Calculated properties

r2SCAN+rVV10 shifted to the HSE06 gap run on ordered Hg0.2Cd0.8Te in R3m finished: ordinary refractive index at 589 nm = 3.03, refractive index nc at 589 nm = 3.14
r²SCAN run on Au2Ga3Mg in Immm finished: bandwidth of hyperbolic dispersion = 0.00 eV, interband ε2 averaged over 800–2500 nm = 58
r²SCAN run on CrFeNbTa in F-43m finished: imaginary part of the interband dielectric function at 0.5 eV = 63, imaginary part of the interband dielectric function at 0.75 eV = 60, imaginary part of the interband dielectric function at 1 eV = 53, imaginary part of the interband dielectric function at 1.25 eV = 37, imaginary part of the interband dielectric function at 1.5 eV = 37, imaginary part of the interband dielectric function at 2 eV = 44
WC run on CsCl-type CoSi in Pm-3m, -4.5% biaxial strain in the (001) plane finished: net magnetic moment μ = 0.18 μ_B/atom